First-principles data

AgGa2Br8 (C2/m)
functional: r2SCAN+rVV10
electron mass (along b): 24 m_e
electron mass (at 8° from a): 40 m_e

HgCdS2 (R3m)
functional: r2SCAN+rVV10
electron mass (in the ab plane): 0.074 m_e
electron mass (along c): 0.086 m_e

Li6Sn2O7 (P-1)
functional: r²SCAN
electron mass (at 11° from [1−10]): 0.45 m_e
electron mass (at 7° from [11−1]): 0.46 m_e
electron mass (at 16° from [101]): 0.51 m_e

V3TeCl7 (P3m1)
functional: r2SCAN+U+rVV10
electron mass (in the ab plane): 40 m_e

praseodymium diarsenide (P2_1/c)
functional: r²SCAN
electron mass (at 21° from the normal to the bc plane): 0.22 m_e
electron mass (along b): 0.48 m_e
electron mass (at 2° from [10−1]): 1.0 m_e

RhAsP (P2_1)
functional: r²SCAN
electron mass (at 6° from the normal to the bc plane): 1.0 m_e
electron mass (at 6° from c): 2.3 m_e
electron mass (along b): 2.4 m_e

lead diselenide (C2/m)
functional: r2SCAN+rVV10
electron mass (along b): 0.17 m_e
electron mass (at 7° from [10−1]): 0.34 m_e
electron mass (at 18° from [101]): 0.67 m_e

Mg3CrBr8 (C2/m)
functional: r2SCAN+U+rVV10
electron mass (at 15° from the normal to the bc plane): 2.6 m_e
electron mass (along b): 4.9 m_e
electron mass (at 15° from c): 5.5 m_e

chalcopyrite cadmium tin phosphide (I-42d)
functional: r2SCAN+rVV10
electron mass (in the ab plane): 0.087 m_e
electron mass (along c): 0.078 m_e
measured: electron mass = 0.035 m_e (density-of-states)

Na6NiO4 (Cc)
functional: r2SCAN+U
electron mass (at 7° from the normal to the bc plane): 0.34 m_e
electron mass (along b): 0.35 m_e
electron mass (at 7° from c): 0.40 m_e

Na3Tm2BiS6 (C2/m)
functional: r²SCAN
electron mass (at 5° from [101]): 0.64 m_e
electron mass (along b): 0.70 m_e
electron mass (at 6° from [10−1]): 1.0 m_e

RbCoBr3 (P63/mmc)
functional: r2SCAN+U+rVV10
electron mass (in the ab plane): 21 m_e
electron mass (along c): 27 m_e

Rb2HgBe2Br6 (P-1)
functional: r2SCAN+rVV10
electron mass (at 6° from b): 1.1 m_e
electron mass (at 27° from [1−11]): 2.6 m_e
electron mass (at 16° from the normal to the ab plane): 5.7 m_e

C16H14N2O4Pb (C2/c)
functional: r2SCAN+rVV10
electron mass (at 17° from [10−1]): 3.4 m_e
electron mass (at 9° from [101]): 4.8 m_e

ZnSnSbP (I2_12_12_1)
functional: r2SCAN+rVV10
electron mass (along b): 0.060 m_e
electron mass (along a): 0.074 m_e
electron mass (along c): 0.083 m_e

NaLi2AsBr6 (R3)
functional: r2SCAN+rVV10
electron mass (in the ab plane): 5.5 m_e
electron mass (along c): 2.5 m_e

C38H34Br2P2Pd (P-1)
functional: r2SCAN+rVV10
electron mass (at 10° from [10−1]): 7.0 m_e
electron mass (at 8° from [101]): 22 m_e

TlAg(SO4)2 (C2/m)
functional: r²SCAN
electron mass (along b): 0.50 m_e
electron mass (at 15° from [10−1]): 0.88 m_e
electron mass (at 20° from [101]): 1.1 m_e

NbI4 (Cmc21)
functional: r2SCAN+rVV10
electron mass (along b): 1.4 m_e
electron mass (along c): 1.6 m_e
electron mass (along a): 2.5 m_e

RaSr2Se3 (P-3m1)
functional: r2SCAN+rVV10
electron mass (in the ab plane): 0.41 m_e
electron mass (along c): 0.42 m_e

ErFeO3 orthoferrite
functional: r2SCAN+U
electron mass (along a): 2.2 m_e
electron mass (along c): 5.2 m_e
electron mass (along b): 7.0 m_e

Cs3As2Cl9 (P-3m1)
functional: r2SCAN+rVV10
electron mass (in the ab plane): 0.62 m_e
electron mass (along c): 0.58 m_e

tin monoxide (I4/m)
functional: r2SCAN+rVV10
electron mass (in the ab plane): 3.8 m_e
electron mass (along c): 0.31 m_e

NaScTe2 (R-3m)
functional: r2SCAN+rVV10
electron mass (in the ab plane): 0.55 m_e
electron mass (along c): 1.1 m_e